DFT results

- Nb2WMo in Cmm2: DFT-PBE cell volume V 135.3 Å³, number of atoms in the cell 8, volume per atom 16.91 Å³
- AgGaSi2P4 in I-42m: HSEsol cell volume (16 atoms) 306.2 Å³
- Mg2Ru3In in Cmmm: DFT-PBEsol unit cell volume 183.3 Å³, number of formula units Z 2, volume per atom 15.28 Å³
- InMo6S8 in R-3: r2SCAN+rVV10 volume of the unit cell (hexagonal axes) 820.4 Å³, number of formula units Z 3